Calculations on SrPt2As2 (P21/c) with r2SCAN+rVV10, harmonic, at constant volume yield a harmonic phonon specific heat Cph at 298 K using the r2SCAN functional of 120.5 J/(mol K). With r²SCAN, we obtain for tetragonal Sr2MnPt3As4 (No. 115) an energy above the hull (EAH) of 82 meV per atom, a cohesive energy of 4.41 eV/atom, a DOS at EF of 0.28 per eV per atom, an unrenormalised electronic heat capacity coefficient of 6.6 mJ/(mol K²), a crystal density of 9.19 g/cc and a formation enthalpy with spin-orbit coupling of -0.856 eV/atom.